DFT results

Compound, Symmetry, Case, Method, Result
CsPt₂S₃, R3̄m, -, r²SCAN+rVV10, mean atomic volume 25.2 Å³/atom
CsLiNiF₆, P312, on the lattice of CsLiPdF6, SOGGA, wavenumber of the lowest-lying optical phonon at the Brillouin zone centre (negative if imaginary) 45.73 cm-1